DFT results

HSE06+SOC run on cubic Zn3BeTe4 (space group #215), electrons in the conduction band finished: thermopower S with 1e+18 carriers/cm³ at 900 K = -687 μV/K, thermopower S with 1e+19 carriers/cm³ at 900 K = -490 μV/K, thermopower S with 1e+20 carriers/cm³ at 900 K = -300 μV/K, thermopower S with 1e+21 carriers/cm³ at 900 K = -142 μV/K
r2SCAN+rVV10 run on P-1 HfZrO4(001) on Fm-3m Rh(100) (remark: an idealized interface; this method failed its lab check) finished: relaxed-ion inverse interface capacitance = 0.6 m²/F, interface contribution to EOT (relaxed ions) = 0.2 angstrom
PET-OMAD-S (machine-learned potential) run on orthorhombic Sn3Se2Te (space group #36) (remark: doubtful: it includes the strain energy of another functional's geometry) finished: E_form = -0.3 eV per atom
r2SCAN+rVV10 with HSE06 band edges run on bulk Janus 3R-MoSeS, S_Mo center, in the growth that favours it most finished: defect formation energy E^f for a mid-gap Fermi level = 3.68 eV
r²SCAN run on orthorhombic Ba2Au5Ga5 (space group #38) finished: density of states at the Fermi level = 0.27 per eV per atom
r²SCAN run on tetragonal IrZn3 (space group #139) finished: reflectance dip wavelength = 430 nm, reflectance R(λ_dip) = 40 %
r2SCAN with HSE06 band edges run on Ba3Sc4O9 (space group R-3m), Sm on Sc's site, site 6c at 0 0 0.16 (remark: further charges may be stable) finished: non-4f unpaired-electron count for net charge 0 = 0.00, non-4f unpaired-electron count for net charge -1 = 1
HSE run on orthorhombic Ag2HgSI2 (space group #36) finished: optical dielectric constant = 5.12, refractive index = 2.26, double refraction = 0.146, R (below E_g) = 0.150, electronic polarizability α_e = 25.4 Å³ per formula unit